We ran r2SCAN+rVV10 on MgB2O4 (C2/c, #15) and found that its volume is 10 Å³/atom.

When Tl2TiO3 (Cmc21) is calculated with r2SCAN, the volume is 17 Å³/atom.